Simulation summary

[HSE06 + SOC] AuGa5Te8 [C2], mobile holes (h⁺): S at carrier concentration 1e+18 cm⁻³ and T = 900 K = -65 μV K⁻¹, S at carrier concentration 1e+19 cm⁻³ and T = 900 K = 334 μV K⁻¹, S at carrier concentration 1e+20 cm⁻³ and T = 900 K = 234 μV K⁻¹, S at carrier concentration 1e+21 cm⁻³ and T = 900 K = 74 μV K⁻¹
[HSE06 + SOC] CsK(ClO4)2 [R-3m], electrons: S at carrier concentration 1e+18 cm⁻³ and T = 900 K = -556 μV K⁻¹, S at carrier concentration 1e+19 cm⁻³ and T = 900 K = -359 μV K⁻¹, S at carrier concentration 1e+20 cm⁻³ and T = 900 K = -174 μV K⁻¹
[r2SCAN + SOC] SrCaMg2Sn2 [P3m1], mobile holes (h⁺) (remark: The undoped crystal's own electrons and holes change the coefficient by 10 μV/K or more up to 10²⁰ per cm³ at 300 K, up to 10²⁰ at 600 K and up to 10²⁰ at 900 K, and the second set's often at heavier doping and lower temperature too. Those values, of which some even have their sign reversed, hang on the overlap, and on giving electrons and holes the same relaxation time. r2SCAN can close a real gap. HSE06 gives these bands no gap): S at carrier concentration 1e+18 cm⁻³ and T = 900 K = -50 μV K⁻¹, S at carrier concentration 1e+19 cm⁻³ and T = 900 K = -49 μV K⁻¹, S at carrier concentration 1e+20 cm⁻³ and T = 900 K = -37 μV K⁻¹, S at carrier concentration 1e+21 cm⁻³ and T = 900 K = 55 μV K⁻¹
[HSE06 + SOC] Sr2LaSbO6 [P2_1/c], mobile holes (h⁺): S at carrier concentration 1e+18 cm⁻³ and T = 900 K = 839 μV K⁻¹, S at carrier concentration 1e+19 cm⁻³ and T = 900 K = 640 μV K⁻¹, S at carrier concentration 1e+20 cm⁻³ and T = 900 K = 442 μV K⁻¹, S at carrier concentration 1e+21 cm⁻³ and T = 900 K = 247 μV K⁻¹
[r2SCAN + SOC] CdSe [R3m], mobile holes (h⁺) (remark: The undoped crystal's own electrons and holes change the coefficient by 10 μV/K or more up to 10¹⁸ per cm³ at 900 K, and the second set's often at heavier doping and lower temperature too. Those values hang on the gap, and on giving electrons and holes the same relaxation time. r2SCAN usually makes a gap too narrow. HSE06 gives these bands a gap of 1.44 eV): S at carrier concentration 1e+18 cm⁻³ and T = 900 K = 642 μV K⁻¹, S at carrier concentration 1e+19 cm⁻³ and T = 900 K = 472 μV K⁻¹, S at carrier concentration 1e+20 cm⁻³ and T = 900 K = 279 μV K⁻¹, S at carrier concentration 1e+21 cm⁻³ and T = 900 K = 122 μV K⁻¹
[r2SCAN + SOC] LiTaO3 [P213], holes: S at carrier concentration 1e+18 cm⁻³ and T = 900 K = 892 μV K⁻¹, S at carrier concentration 1e+19 cm⁻³ and T = 900 K = 694 μV K⁻¹, S at carrier concentration 1e+20 cm⁻³ and T = 900 K = 495 μV K⁻¹, S at carrier concentration 1e+21 cm⁻³ and T = 900 K = 297 μV K⁻¹
[r2SCAN + SOC] Nb2Ir2InSb [I-42d], mobile holes (h⁺) (remark: The undoped crystal's own electrons and holes change the coefficient by 10 μV/K or more up to 10¹⁸ per cm³ at 600 K and up to 10¹⁹ at 900 K, and the second set's often at heavier doping and lower temperature too. Those values, of which some even have their sign reversed, hang on the gap, and on giving electrons and holes the same relaxation time. HSE06 gives these bands a gap of 1.00 eV): S at carrier concentration 1e+18 cm⁻³ and T = 900 K = -29 μV K⁻¹, S at carrier concentration 1e+19 cm⁻³ and T = 900 K = 340 μV K⁻¹, S at carrier concentration 1e+20 cm⁻³ and T = 900 K = 270 μV K⁻¹, S at carrier concentration 1e+21 cm⁻³ and T = 900 K = 138 μV K⁻¹
[r2SCAN + SOC] MgB2C2 [Pnnm], mobile holes (h⁺): S at carrier concentration 1e+18 cm⁻³ and T = 900 K = 684 μV K⁻¹, S at carrier concentration 1e+19 cm⁻³ and T = 900 K = 487 μV K⁻¹, S at carrier concentration 1e+20 cm⁻³ and T = 900 K = 298 μV K⁻¹, S at carrier concentration 1e+21 cm⁻³ and T = 900 K = 154 μV K⁻¹